Computed values

1. Sr2MgZn4Sn3 (P-4m2): r²SCAN C_abs/V of a small sphere in water (400–700 nm) 11 μm²/μm³, C_abs/V of a small sphere in water (700–1350 nm) 5.3 μm²/μm³